First-principles data

r²SCAN gives Fe6CN in R-3 an average volume per atom of 10 Å³ per atom. r2SCAN with hybrid band edges predicts that the 4H-SiC–a-LaO1.29N0.14 interface (remark: a learned potential made the glass; this method failed a lab check: barrier for electrons) has a CBO (insulator − the semiconductor) of 0.221 eV. r2SCAN+U gives cubic perovskite CsVF3 a heat of formation of -3.0 eV per atom. r2SCAN with spin–orbit coupling predicts that pyrite-type SiAs2 in Pa-3 (remark: The undoped crystal's own electrons and holes change the coefficient by 10 μV/K or more up to 10²¹ per cm³ at 300 K, up to 10²¹ at 600 K and up to 10²¹ at 900 K, and the second set's often at heavier doping and lower temperature too. Those values hang on the overlap, and on giving electrons and holes the same relaxation time. r2SCAN can close a real gap. HSE06 gives these bands no gap) has a thermoelectric power of the undoped crystal at 300 K of 6 μV/K, a thermoelectric power of the undoped crystal at 600 K of 10 μV/K and a thermoelectric power of the undoped crystal at 900 K of 11 μV/K. PET-OMat-S (machine-learned potential) gives TiNi2Ga in P4/mmm a lowest zone-centre optic mode frequency (negative when imaginary) of 133.9 cm^-1. r²SCAN gives YSc5N6 in C2/m a C11 of 417 GPa, a C12 of 100 GPa, a C13 of 91.4 GPa, a C22 of 415 GPa, a C23 of 91.8 GPa and a C33 of 426 GPa. r²SCAN gives Sn3Ge12Pb in P3m1 ([11-20] axis strained uniaxially by +0.5%) an average lateral strain of -0.124 %. HSE06 gives GeSi6C in R3m a calculated band gap of 0.0 eV. HSE06 gives Sr2Rh4Sn3Sb in C222 a DOS within ~0.4 eV of EF of 0.415 states/eV per atom. r2SCAN+rVV10 predicts that Cu(001) on Mg2SiO4(100) (olivine structure) (remark: this method failed a lab check: a work of adhesion's change between two substrates) has an ideal work of separation of 0.95 J/m², a W_adh (upper limit 2 × metal surface energy) of 0.95 J/m² and a contact angle of 122 °. r²SCAN gives Ba2Gd(CO3)2F3 in Pbcn a mean Ba on-site force constant of 105 N/m, a mean Gd on-site force constant of 241 N/m, a mean C on-site force constant of 897 N/m, a mean O on-site force constant of 388 N/m and a mean F on-site force constant of 71 N/m. HSE06 predicts that the V_Ga-Zn_Ga complex in InGaZnO4 in P2/m (ordered arrangement of the alloy atoms) (remark: Zn_Ga–v_Ga(-4) may not be converged) has a transition level ε(3-/4-) measured from the VBM of 2.38 eV and a transition level ε(3-/4-) measured down from the CBM of 0.61 eV. r²SCAN predicts that TiV2W in P4/mmm has a bandwidth of hyperbolic dispersion of 0.00 eV and an average interband contribution to Im(ε) in the 800–2500 nm range of 37. r2SCAN shifted to the HSE06 gap with spin–orbit coupling predicts that Pb3O(OH)2I2 in C2/m has a direct absorption onset at α = 1 μm⁻¹ of 3.12 eV, a calculated absorption threshold measured from the band-gap energy of 0.22 eV, a direct absorption onset at α = 10 μm⁻¹ of 3.36 eV, a direct absorption coefficient at 589 nm of 0.00 per μm and a η_max of an ideal 0.5 μm thick solar cell (direct transitions only) of 3.0 %. r²SCAN predicts that Y5MgSe6 in C2/m has a visible transmittance T_vis at a film thickness of 10 nm of 77 %, a bandwidth of hyperbolic dispersion of 0.00 eV and an average interband contribution to Im(ε) in the 800–2500 nm range of 30. r²SCAN gives Sr3AlSi3 in C2/m (remark: metallic, and in good metals electrons carry most of the heat) a Pugh ratio (K/G) of 1.38, a P-wave velocity VP of 5.06 km/s, a transverse sound velocity of 3.07 km/s, a Debye sound velocity vD of 3.39 km/s, a Debye temperature (ΘD) of 340 K and a lower limit of lattice thermal conductivity of 0.71 W/(m K). r2SCAN+rVV10 gives BaInSb in Pnma an unsigned quadrupole coupling constant (QCC) of In of 185 MHz, a frequency of the uppermost In NQR line of 30.5 MHz, a Sb-site Vzz of 28.1 ×10²¹ V/m², a quadrupole asymmetry parameter for antimony of 0.42, an unsigned quadrupole coupling constant (QCC) of Sb of 370 MHz and a frequency of the uppermost Sb NQR line of 107 MHz. r2SCAN+rVV10 predicts that tetragonal LaOF (100) on top of post-perovskite CaPtO3 (110) has an ideal work of separation of 1.42 J/m², a shortest distance across the interface of 2.06 Å and a dipole-induced potential shift at the interface of -1.60 eV. r²SCAN predicts that Ag2Au4In in Cm has a heat of formation of -0.1 eV per atom. r²SCAN predicts that Nb3AuC in Cmcm (remark: metallic, and in good metals electrons carry most of the heat) has a Pugh ratio (K/G) of 3.32, a P-wave velocity VP of 5.32 km/s, a transverse sound velocity of 2.47 km/s, a Debye sound velocity vD of 2.78 km/s, a Debye temperature (ΘD) of 331 K and a lower limit of lattice thermal conductivity of 0.91 W/(m K). r2SCAN+rVV10 gives CsRb2KCl4 in P2/m a Cs-site Vzz of -2.85 ×10²¹ V/m², a quadrupole asymmetry parameter for cesium of 0.21, an unsigned quadrupole coupling constant (QCC) of Cs of 0.236 MHz, a frequency of the uppermost Cs NQR line of 0.050 MHz, a K-site Vzz of 0.40 ×10²¹ V/m² and a quadrupole asymmetry parameter for potassium of 0.35. r²SCAN gives LaAuAl6 in P4/mmm a bulk modulus B0 of 86 GPa. r2SCAN+rVV10 shifted to the HSE06 gap predicts that HgH2SCl2 in Cmc2_1 has a direct absorption onset at α = 1 μm⁻¹ of 3.85 eV, a calculated absorption threshold measured from the band-gap energy of 0.28 eV, a direct absorption onset at α = 10 μm⁻¹ of 4.30 eV, a direct absorption coefficient at 589 nm of 0.00 per μm and a η_max of an ideal 0.5 μm thick solar cell (direct transitions only) of 0.1 %. PET-OMat-S (machine-learned potential) predicts that Pd2AlGa in P4/mmm (3 + 3 superlattice) has a GH of 36.80 GPa, a VRH-averaged elastic modulus E of 101.3 GPa, a Poisson's ratio (Hill) of 0.376, a longitudinal sound velocity vl (polycrystalline) of 4.627 km/s, a shear sound speed (polycrystalline) of 2.062 km/s and a Debye characteristic temperature from elastic data of 281.8 K. r²SCAN gives Au2Ge2Bi in I4/mmm a Fermi-level DOS including spin-orbit effects of 0.34 per eV per atom. r2SCAN+U+rVV10 predicts that Fe2TiCl8 in C2/m has an energy above the ground-state hull of 131 meV atom⁻¹ and a density ρ of 2.67 g/cm³. r²SCAN gives a film of Ru2Si on Si (111), with Se segregated at the interface an interface energy of 0.13 J/m². HSE06 predicts that AgInOS in P2_1/c (remark: doubtful) has a hole effective mass (harmonic mean over directions) of 1.437 m₀. a photodiode's simulation (drift-diffusion, with HSE06's gap and carriers and r2SCAN's spectrum) gives ZnIn2GeN4 in I-42m a bandwidth × quantum efficiency of 0.00 GHz. HSE06 gives the point defect Cl_i in glassy Ga2O3 (site mean, εF = ε_VBM, chemical potential taken from the total energy of the Cl2 molecule) (remark: this method failed its lab check; a learned potential made the glass) an E_f (q = +1) of 0.12 eV, an E_f (q = 0) of 2.14 eV and an E_f (q = -1) of 3.41 eV. r²SCAN predicts that HfCo2NiSi5 in P3m1 ([0001] axis strained uniaxially by +1.6%) has a lattice parameter a of 3.826 Å, a unit-cell parameter c of 9.851 Å, a density ρ of 6.588 g/cm³, a mean nearest-neighbour (NN) spacing of 2.315 Å, a shortest Si nearest-neighbour distance of 2.243 Å and a longest Si bond length in the first coordination shell of 2.940 Å. HSE06, as a correction to r2SCAN+rVV10 gives the (0001) surface plane of ilmenite MgSnO3 a surface HSE06 ionization potential of 6.92 eV and a HSE06 electron affinity of the most stable surface of 2.36 eV.